- CuAl with Pd substituted for 5 of the 10 Cu atoms: DFT-r2SCAN volumetric change from elements to compound -0.12 %, formation energy (E_form) -0.5466 eV/atom, energy relative to competing phases 0.0461 eV/atom
- cubic LiNbOsAl in F-43m, cubic: DFT-r2SCAN E above hull 0.0 meV per atom, crystal binding energy relative to isolated atoms 5.34 eV atom⁻¹, electronic density of states at the Fermi level N(EF) 0.68 per eV per atom, γ_band 6.40 mJ/(mol K²), crystal density 9.05 g/cc, formation energy with SOC -0.408 eV atom⁻¹
- Gd2Mo2O7 in I41/a: r²SCAN+U isochoric molar heat capacity at 50 K 37 J/(mol K), isochoric molar heat capacity at 100 K 94 J/(mol K), isochoric molar heat capacity at 200 K 175 J/(mol K), isochoric molar heat capacity at 298 K 217 J/(mol K), isochoric molar heat capacity at 600 K 257 J/(mol K), isochoric molar heat capacity at 1000 K 267 J/(mol K)
- monoclinic Y₄Fe₄Al in C2/m, monoclinic: DFT-r2SCAN E above hull 124 meV per atom, crystal binding energy relative to isolated atoms 4.30 eV atom⁻¹, electronic density of states at the Fermi level N(EF) 0.52 per eV per atom, γ_band 10.98 mJ/(mol K²), crystal density 5.33 g/cc
- monoclinic BiSc₄Te₂Se in P2/m, monoclinic: DFT-r2SCAN E above hull 74 meV per atom, crystal binding energy relative to isolated atoms 4.47 eV atom⁻¹, electronic density of states at the Fermi level N(EF) 0.57 per eV per atom, γ_band 10.80 mJ/(mol K²), crystal density 6.09 g/cc, formation energy with SOC -1.276 eV atom⁻¹
- L12 Pt₃Ni in Pm-3m, cubic, applied [110]–[001] shear of +4.5%: PBEsol+DMFT Sommerfeld coefficient 25.944 mJ/(mol K²)
- Ti4CoCu in P4/mmm, on the lattice of Ti4CoAg: PBEsol+DMFT Sommerfeld coefficient 15.048 mJ/(mol K²)
- hexagonal CoGe in P6/mmm, hexagonal: PBEsol+DMFT Sommerfeld coefficient 2.126 mJ/(mol K²)